## tetragonal calcium magnesium palladium silicide (Ca₂MgPd₄Si₃) [P4̄m2]
r²SCAN results
electronic density of states at the Fermi level N(EF): 0.50 per eV per atom

## Cs3ZnSn4 [Pmmn]
r²SCAN results
electronic density of states at the Fermi level N(EF): 0.33 per eV per atom

## orthorhombic silver palladium tin selenide (AgPdSnSe₄) [Imma]
r²SCAN results
electronic density of states at the Fermi level N(EF): 0.34 per eV per atom

## monoclinic intermetallic Pd₈AgGa₂ [C2/m]
r²SCAN results
electronic density of states at the Fermi level N(EF): 0.47 per eV per atom

## tetragonal intermetallic Pd₁₂Zn₃In [P4/mmm]
r²SCAN results
electronic density of states at the Fermi level N(EF): 0.95 per eV per atom

## orthorhombic tantalum ruthenium arsenide (TaRuAs) [Pnma]
r²SCAN results
electronic density of states at the Fermi level N(EF): 0.22 per eV per atom

## Ag2Zn2Ga3 [C2/m]
r²SCAN results
electronic density of states at the Fermi level N(EF): 0.26 per eV per atom

## YSc2Au4Si4 [Immm]
r²SCAN results
electronic density of states at the Fermi level N(EF): 0.21 per eV per atom

## monoclinic calcium lanthanum yttrium telluride (Ca₃LaY₂Te₆) [C2/m]
r2SCAN+rVV10 results
electronic density of states at the Fermi level N(EF): 0.44 per eV per atom

## cubic intermetallic BaAuGa [P2₁3]
r²SCAN results
electronic density of states at the Fermi level N(EF): 0.23 per eV per atom

## monoclinic hafnium nickel silicide (Hf₂NiSi) [P2₁/m]
r²SCAN results
electronic density of states at the Fermi level N(EF): 0.62 per eV per atom

## tetragonal intermetallic CaNb₂Ga₄ [I4/mmm]
r²SCAN results
electronic density of states at the Fermi level N(EF): 0.62 per eV per atom

## orthorhombic yttrium iridium sulfide (Y₆IrS₄) [Cmcm]
r²SCAN results
electronic density of states at the Fermi level N(EF): 0.41 per eV per atom

## rhombohedral lanthanum scandium telluride (La₆ScTe₈) [R3̄]
r2SCAN+rVV10 results
electronic density of states at the Fermi level N(EF): 0.40 per eV per atom

## rhombohedral intermetallic Sc₄RuPd₂In [R3̄m]
r²SCAN results
electronic density of states at the Fermi level N(EF): 0.60 per eV per atom

## Ba2PtZn3Ge4 [P-4m2]
r²SCAN results
electronic density of states at the Fermi level N(EF): 0.34 per eV per atom

## B2 HoCd
r²SCAN results
electronic density of states at the Fermi level N(EF): 0.81 per eV per atom

## rhombohedral Rb₂Al(IO₃)₆ [R3̄]
r²SCAN results
electronic density of states at the Fermi level N(EF): 0.30 per eV per atom

## rhombohedral intermetallic MgAg₆Zn₁₂ [R3̄m]
r²SCAN results
electronic density of states at the Fermi level N(EF): 0.21 per eV per atom

## Mg3In2Ga [Cmmm]
r²SCAN results
electronic density of states at the Fermi level N(EF): 0.37 per eV per atom

## tetragonal nickel indium silicide (Ni₅InSi) [P4/mmm]
r²SCAN results
electronic density of states at the Fermi level N(EF): 0.70 per eV per atom

## orthorhombic lanthanum indium telluride (La₂InTe) [Pmmm]
r2SCAN+rVV10 results
electronic density of states at the Fermi level N(EF): 0.69 per eV per atom

## hexagonal intermetallic ScCu₆Ga₄ [P6̄m2]
r²SCAN results
electronic density of states at the Fermi level N(EF): 0.32 per eV per atom

## hexagonal intermetallic Mg₁₀Zn₃In₃ [P6̄2m]
r²SCAN results
electronic density of states at the Fermi level N(EF): 0.33 per eV per atom